When SnSe(100) (Pnma) on top of tetragonal CuBSe2(110) is calculated with r2SCAN+rVV10 with HSE06 band edges, the valence band step from the substrate to the film is 0.83 eV and the conduction band step from the substrate to the film is -0.53 eV.